the free ion's multiplets predicts that PrOs2 (Fd-3m) has a theoretical free-ion effective moment per f ion at room temperature of 3.6 μ_B.